Crystal	Symmetry	Theory	Result
hexagonal CuCoLa2Ge2	P-6m2	DFT (PBEsol)	unit cell volume 124.9 Å³; number of atoms in the cell 6
orthorhombic LiSb3O4Cl2	Amm2	HSE06 hybrid DFT	unit cell volume (Z = 2) 330.5 Å³